Computed values

r²SCAN with HSE06 band edges run on alpha-bismuth oxide (P21/c, #14), F_O center, 4e site (0.28, 0.2, 0.21) finished: 0–0 transition energy for hole capture starting from charge state -1 = 2.51 eV, structural relaxation energy after a defect of charge -1 captures a hole = 0.68 eV, average phonon energy for hole capture in charge state -1 = 38 meV, ΔEb (classical, nonradiative hole capture, q = -1) = 1.24 eV, luminescence peak if a centre of charge -1 captures a hole radiatively = 1.84 eV, emission linewidth at 300 K for hole capture by the -1 charge state = 0.48 eV
r²SCAN with HSE06 band edges run on MgZn7Se8 (F-43m), Mg vacancy (remark: further charges may be stable) finished: ZPL energy for electron capture by the -1 charge state = 1.40 eV, relaxation energy E_rel (electron capture, initial charge -1) = 0.43 eV, avg. phonon energy (e⁻ capture at q = -1) = 19 meV, lower bound on the Huang–Rhys factor S for electron capture in charge state -1 = 22.6, classical electron capture barrier for charge state -1 = 0.54 eV, luminescence band maximum for radiative capture of an electron by the defect with charge -1 = 0.97 eV
r²SCAN+rVV10 with HSE06 band edges run on gallium selenide (P-6m2, #187), F_Se center, 2g site at (0, 0, 0.35) finished: ZPL energy for electron capture by the 0 charge state = 1.03 eV, relaxation energy E_rel (electron capture, initial charge 0) = 0.77 eV, avg. phonon energy (e⁻ capture at q = 0) = 12 meV, lower bound on the Huang–Rhys factor S for electron capture in charge state 0 = 62.9, classical electron capture barrier for charge state 0 = 0.02 eV
r²SCAN+rVV10 with HSE06 band edges run on NaSmSe2 (R-3m), Sm vacancy (remark: further charges may be stable) finished: ZPL energy for electron capture by the +1 charge state = 1.33 eV, relaxation energy E_rel (electron capture, initial charge +1) = 1.24 eV, avg. phonon energy (e⁻ capture at q = +1) = 10 meV, lower bound on the Huang–Rhys factor S for electron capture in charge state +1 = 126.7, classical electron capture barrier for charge state +1 = 0.00 eV